Within band alignment (HSE06, as a correction to r2SCAN+rVV10), 3C-AlN (110) is found to have a margin for making hydrogen at pH 7 by HSE06 of 1.70 eV, a margin for making oxygen at pH 7 by HSE06 of 1.62 eV and a limiting margin for splitting neutral water by HSE06 at the most stable face of 1.62 eV.